First-principles data

cubic intermetallic Zr3Al (space group No. 223) by r²SCAN -> reflectance (450 nm) 64 %, reflectance (550 nm) 59 %, reflectance (633 nm) 64 %, reflectance (650 nm) 63 %
hexagonal C1 S1 Ti1 Zr1 (space group No. 186) by r²SCAN -> reflectance (450 nm) 34 %, reflectance (550 nm) 42 %, reflectance (633 nm) 45 %, reflectance (650 nm) 47 %
tetragonal Ca9In4N (calcium indium nitride) (space group No. 87) by r²SCAN -> reflectance (450 nm) 42 %, reflectance (550 nm) 43 %, reflectance (633 nm) 56 %, reflectance (650 nm) 57 %
orthorhombic Pt3InSb2 (platinum indium antimonide) (space group No. 63) by r²SCAN -> reflectance (450 nm) 56 %, reflectance (550 nm) 61 %, reflectance (633 nm) 61 %, reflectance (650 nm) 61 %
tetragonal YRu2Zn2C (yttrium ruthenium zinc carbide) (space group No. 123) by r²SCAN -> reflectance (450 nm) 46 %, reflectance (550 nm) 52 %, reflectance (633 nm) 50 %, reflectance (650 nm) 50 %
orthorhombic intermetallic Ca3Zn4Ga4 (space group No. 71) by r²SCAN -> reflectance (450 nm) 39 %, reflectance (550 nm) 61 %, reflectance (633 nm) 66 %, reflectance (650 nm) 65 %
Nb3V8Pt (space group R3m) by r²SCAN -> reflectance (450 nm) 57 %, reflectance (550 nm) 62 %, reflectance (633 nm) 63 %, reflectance (650 nm) 62 %
C14 ZrAl2 (space group No. 194) by r²SCAN -> reflectance (450 nm) 54 %, reflectance (550 nm) 54 %, reflectance (633 nm) 54 %, reflectance (650 nm) 55 %
tetragonal Sr4GaAs4 (strontium gallium arsenide) (space group No. 137) by r2SCAN+rVV10 -> reflectance (450 nm) 29 %, reflectance (550 nm) 26 %, reflectance (633 nm) 24 %, reflectance (650 nm) 23 %
tetragonal intermetallic Ir2FeAl (space group No. 123) by r²SCAN -> reflectance (450 nm) 51 %, reflectance (550 nm) 51 %, reflectance (633 nm) 49 %, reflectance (650 nm) 49 %
Ca3Ni4B4N3 (space group I4/mmm) by r²SCAN -> reflectance (450 nm) 40 %, reflectance (550 nm) 48 %, reflectance (633 nm) 48 %, reflectance (650 nm) 48 %
orthorhombic NbTe2 (niobium telluride) (space group No. 42) by r2SCAN+rVV10 -> reflectance (450 nm) 36 %, reflectance (550 nm) 40 %, reflectance (633 nm) 36 %, reflectance (650 nm) 35 %
tetragonal intermetallic CuAu5Zn8 (space group No. 82) by r²SCAN -> reflectance (450 nm) 76 %, reflectance (550 nm) 75 %, reflectance (633 nm) 77 %, reflectance (650 nm) 78 %
tetragonal Ba1 O1 Sb2 Sc2 (space group No. 123) by r2SCAN+rVV10 -> reflectance (450 nm) 37 %, reflectance (550 nm) 35 %, reflectance (633 nm) 32 %, reflectance (650 nm) 32 %
Ca5Cu3 (space group P4/mmm) by r²SCAN -> reflectance (450 nm) 46 %, reflectance (550 nm) 71 %, reflectance (633 nm) 76 %, reflectance (650 nm) 76 %
orthorhombic intermetallic Y4Pd3Pt (space group No. 25) by r²SCAN -> reflectance (450 nm) 45 %, reflectance (550 nm) 49 %, reflectance (633 nm) 52 %, reflectance (650 nm) 53 %